First-principles data

r2SCAN predicts that Y2AgGa3 in P63/mmc has an interband ε2 at 3 eV of 13 and an interband ε2 at 5 eV of 8.0.
r2SCAN predicts that Nb2W4Si5 (niobium tungsten silicide) in Ibam has an average Nb Bader charge of 1.09 e, an average W Bader charge of 0.12 e and an average Si Bader charge of -0.53 e.
r2SCAN gives Y2SnTe in R-3m a shear modulus of 34 GPa and an elastic modulus (E) of 84 GPa.
r²SCAN+U+rVV10 predicts that CuMn2O5 (copper manganese oxide) in C2/c has a volume per atom of 9.7 A^3/atom.